Simulation summary

F12Rb6Si (R-3, rhombohedral) | HSE | computed energy band gap 0.00 eV
FeIrO5 (P-1, triclinic) | r²SCAN+U | single-crystal elastic constant C24 -12.7 GPa | single-crystal elastic constant C25 -10.0 GPa | single-crystal elastic constant C26 16.9 GPa | single-crystal elastic constant C34 22.1 GPa | single-crystal elastic constant C35 -46.2 GPa | single-crystal elastic constant C36 -1.2 GPa
Hg2TiV4W8 (P2_1/m, monoclinic) | r²SCAN | enthalpy of formation -0.08 eV/atom
GeO5Sn3 (P2_1, monoclinic) | r²SCAN | highest lattice vibrational frequency 760 cm^-1 | highest zone-center longitudinal optical phonon frequency 760 cm^-1 | mean vibrational frequency 295 cm^-1 | Debye temperature from the mean phonon frequency 565 K | width of the largest phonon bandgap 56 cm^-1 | zero-point energy (ZPE) 54.8 meV per atom
CsCl-type LiPb | r²SCAN | bulk modulus B0 36 GPa
Pd3AuBi6Sb2 (R-3) | r²SCAN+rVV10 | ρλ along the worst axis 23.0 ×10⁻¹⁶ Ω m²
chromium monoxide(110) (Cccm, orthorhombic), terminated by half a plane of Cr over CrO2 | r²SCAN+U | Cr magnetic moment (topmost sites, within atomic spheres) 2.92 μB
strontium gallate (P2_1, monoclinic), O_i defect, in the growth that favours it most | r²SCAN with HSE06 band edges | formation energy (EF = Eg/2) 2.15 eV
D022 vanadium trialuminide (I4/mmm, tetragonal) | PBEsol+DMFT | maximum PM-phase persistent d-shell moment 0.199 μB | maximum short-time (τ = 0) d-shell moment 1.847 μB | quasiparticle mass renormalization 1.257
BSe (R-3m) | HSE | computed energy band gap 2.64 eV
AlNb2Pt9 (P4/mmm, tetragonal) | r²SCAN | volume-specific absorption cross-section σ_abs/V of a small sphere in H₂O (400–700 nm) 7.0 μm²/μm³ | volume-specific absorption cross-section σ_abs/V of a small sphere in H₂O (700–1350 nm) 3.1 μm²/μm³
Cr3GaMn2O8 (R-3m, rhombohedral) | r²SCAN+U | m* of holes parallel to the (001) plane 2.5 m_0 | hole effective mass along c 0.88 m_0
TaMoRu2Ni2Si6 (Cm) | r²SCAN | crystallographic density Dx 7.124 g/cm^3 | mean distance to the closest neighbouring atom 2.410 Å | lattice parameter a 13.59 Å | lattice parameter b 3.917 Å | c-axis lattice parameter 6.790 Å | lattice angle β of the conventional cell 99.50 degrees
NiO6PaZn2 (C2/c, monoclinic) | r²SCAN+U | net magnetization 0.095 T | spin polarization ratio at the Fermi level 99 %
AgMgPt6 (Fm-3m, cubic) | DFT-LDA | polycrystalline longitudinal elastic wave velocity vl 4.372 km s⁻¹ | S-wave velocity of the polycrystalline material 2.062 km s⁻¹ | θD from the mean sound velocity 280.7 K
As3Ge2Sn (C2/m, monoclinic), at 300 K | r²SCAN+rVV10 | median speed of the phonons responsible for heat conduction along the hardest heat-flow direction 0.92 km s⁻¹ | median τph (heat carriers, lowest-κ direction) 66 ps